DFT results

At the PBE level, Ta10V2O7 [Cmmm] shows a cell volume of 509.6 Å³ and a number of atoms in the cell of 38.